DFT results

PBE run on tetragonal BCa3N3 (P4/mmm) finished: ΔEf = -1.09 eV per atom
r2SCAN run on monoclinic Al3O6Sc (Cm) finished: volume per atom = 10.3 Å^3/atom
r2SCAN, of the electrons alone, at long wavelengths run on BeBrCl (Cmmm) finished: birefringence magnitude = 0.148, refraction index = 1.703
PBE run on CaF2-type iron disilicide finished: computed VBM–CBM gap = 0.00 eV; vs observed: FeSi2 (β, Cmce): band gap = 0.85 eV (direct)
r2SCAN run on rhombohedral CdCl6Pd (R3) finished: volume per atom = 26.1 Å^3/atom
r2SCAN run on cubic LiPdPtZn (F-43m) finished: r2SCAN square-wire resistivity ρ (w = 8 nm, T = 300 K) = 23.7 uOhm cm
LDA run on GaAl3O6 (R3) finished: TDDFT absorption depth at 30.4 nm = 19.1 nm, TDDFT absorption depth at 58.4 nm = 5.6 nm, TDDFT reflectance at 30.4 nm = 1.05 %, TDDFT reflectance at 58.4 nm = 28.4 %
r2SCAN run on NaTaWS4 (Pmma) finished: crystal density = 6.31 g/cm3, cohesive energy per atom = 5.33 eV per atom